{"compound": "orthorhombic CsTbSiS₄", "space_group": "P2₁2₁2₁", "method": "r²SCAN+rVV10", "remark": "4f moments left out", "total moment μ_tot [μB per formula unit]": 0.00}
{"compound": "RbGd2F7", "space_group": "C2/m", "method": "PBE", "total magnetization per formula unit [Bohr magnetons]": 0.00}